O₆Ti₂W (space group No. 10)
functional: r2SCAN+U
cell volume V (18 atoms): 197.1 Å³

Ga₂O₄Sr (space group No. 122)
functional: DFT (r2SCAN)
cell volume V: 374.6 Å³
number of formula units Z: 4

ordered In₀.₅Al₀.₅BN₂ (space group No. 156)
functional: DFT (PBEsol)
cell volume V (16 atoms): 147.4 Å³

AgAuCo₂Sn₄ (space group No. 12)
functional: hybrid DFT (HSE06)
cell volume V (Z = 2): 308.6 Å³

C10H8N2O (space group P-1)
functional: r2SCAN+rVV10
cell volume V (42 atoms): 412.4 Å³
volume per atom: 9.820 Å³

AlAuNb (space group No. 194)
functional: DFT (r2SCAN)
cell volume V: 100.3 Å³
number of atoms in the cell: 6

ordered ZnS₀.₅Te₀.₅ (space group No. 160)
functional: DFT (LDA)
cell volume V (hexagonal axes): 274.7 Å³
number of atoms in the cell: 12

AuLiS (space group No. 194)
functional: BLYP
cell volume V: 122.1 Å³
number of atoms in the cell: 6